DFT results

[r2SCAN+rVV10] P4/nmm ZrSiSe(001) deposited on Pnma Ca2Si(100): shortest distance across = 2.84 Å, interface dipole = 2.34 eV
[r2SCAN] ordered Ni7Ga0.5Al0.5 (space group P4/mmm): electrons per atom (filled shells, Al 3p) = 2.5, band centre from the Fermi level (filled shells, Al 3p) = -4.37 eV
[r2SCAN] BaZnSi (space group Pmmm): colour CIELAB (L*) = 66, colour CIELAB (a*) = 5, colour CIELAB (b*) = -6, colour CIELAB (C*) = 8
[r2SCAN] Zr2Nb4Ge3C3 (space group C2/c): resistivity times mean free path along worst axis = 30.7 ×10⁻¹⁶ Ω m²
[r2SCAN+rVV10] P-3m1 SrMg2Sb2(10-11) deposited on P63mc BeO(11-20): work of separation = 0.348 J/m², shortest distance across = 2.21 Å, interface dipole = 0.502 eV
[r2SCAN+rVV10] Rb6InP3 (space group P1): hole mass (at 8° from b) = 8.5 m_e, hole mass (at 9° from the normal to the bc plane) = 12 m_e, hole mass (at 6° from the normal to the ab plane) = 19 m_e
[Boltzmann equation in PET-MAD, on a structure that the potential relaxed and DFT didn't] LiMgAlF6 (space group P42nm), temperature: 300: mean lattice thermal conductivity at 300 K by the Boltzmann equation in a learned potential = 7.06 W/(m K), lattice thermal conductivity in its best direction at 300 K by the Boltzmann equation in a learned potential = 7.11 W/(m K), lattice thermal conductivity in its worst direction at 300 K by the Boltzmann equation in a learned potential = 6.95 W/(m K), ratio of the best direction's lattice thermal conductivity to the worst's at 300 K by the Boltzmann equation in a learned potential = 1.02, mean lattice thermal conductivity with one isotope of each element at 300 K by the Boltzmann equation in a learned potential = 7.08 W/(m K), mean width of the phonons, as a share of their frequency, at 300 K by the Boltzmann equation in a learned potential = 2.20 %
[r2SCAN+U] Ba2Sr2Fe4O11 (space group Cmmm): largest spin moment within a sphere = 3.72 μB
[r2SCAN+rVV10] Pb15CrS48 (space group Cm), (20-1) surface: surface energy = 0.2 J/m²
[r2SCAN] SrRhTeO6 (space group P-31c): mean Bader charge (Sr) = 1.72 e, mean Bader charge (Rh) = 1.66 e, mean Bader charge (Te) = 3.35 e, mean Bader charge (O) = -1.12 e
[r2SCAN] HfZrMoPt (space group F-43m): plasma frequency = 3.40 eV, rms Fermi velocity = 4.72 ×10⁵ m/s, resistivity times mean free path = 21.1 ×10⁻¹⁶ Ω m²
[r2SCAN+rVV10 with HSE06 band edges] Fm-3m YN(100) covered by P21/c La2SiO5(100): valence offset (film less substrate) = -2.86 eV, conduction offset (film less substrate) = 2.32 eV
[r2SCAN] Zr8C4O (space group P-4m2), interstitial F: binding energy of one added F atom = 4.41 eV, volume that one added F atom takes up = 2.1 Å³, change of the cell's net moment with one F atom added = 0.00 μB
[r2SCAN] LaPdSbO6 (space group P312), self-trapped hole: trapping energy = 0.40 eV, level above valence band = 1.02 eV, distortion energy = 0.62 eV, hopping barrier = 0.04 eV
[r2SCAN] LaInTeO6 (space group P-31c), at 600 K: lattice thermal conductivity (a) = 3.2 W/(m K), lattice thermal conductivity (b) = 3.2 W/(m K), lattice thermal conductivity (c) = 2.5 W/(m K)
[r2SCAN] Rb2RuClBr5 (space group I4mm), on the lattice of Cs2RuClBr5: lowest optical phonon at the zone centre (negative if imaginary) = -51.53 cm⁻¹